Calculated properties

In2PAs (P-4m2) | PBE | cell volume V 112.0 Å³ | number of formula units Z 1 | volume per atom 28.01 Å³
triclinic Ba2CuAgO8 (#1) | HSE06 | cell volume V (Z = 1) 183.6 Å³
hexagonal CuFeP (#189) | PBE | cell volume V 108.0 Å³ | number of formula units Z 3 | volume per atom 12.00 Å³
cubic Ru7Pd (#229) | HSE06 | cell volume V 220.5 Å³ | number of formula units Z 2
BSbO4 (F-43m) | MS0 | cell volume V 438.6 Å³ | number of formula units Z 4
monoclinic Ti2Mo5 (#12) | HSE06 | cell volume V (14 atoms) 216.4 Å³
orthorhombic KTl2CuO2 (#58) | optB88-vdW | cell volume V 275.0 Å³ | number of formula units Z 2
SrSnSiS4 (P21/m) | r2SCAN | cell volume V (14 atoms) 342.6 Å³
B3 aluminium arsenide | WC | cell volume V (Z = 4) 183.5 Å³
rhombohedral Co2Pt5Ge3Si5 (#160) | PBEsol | cell volume V (hexagonal axes) 712.4 Å³ | number of formula units Z 3
tetragonal RuFe2Pd (#123) | PBEsol (remark: doubtful) | cell volume V (4 atoms) 51.75 Å³ | volume per atom 12.94 Å³
monoclinic Sn2Bi2Te5 (#8) | B1WC | cell volume V (18 atoms) 603.6 Å³ | volume per atom 33.53 Å³
orthorhombic Ba3Ti2NbO9 (#65) | MACE-MPA-0 (machine-learned potential) | cell volume V (30 atoms) 408.0 Å³ | volume per atom 13.60 Å³
rhombohedral GaAlSb2 (#160) | PBE+D3(BJ) | cell volume V (hexagonal axes) 350.3 Å³ | number of formula units Z 3
cubic YRuZn4 (#216) | MS2 | cell volume V (Z = 4) 363.6 Å³
BeCd2Hg2Te5 (P1) | PBEsol | cell volume V 313.1 Å³ | number of formula units Z 1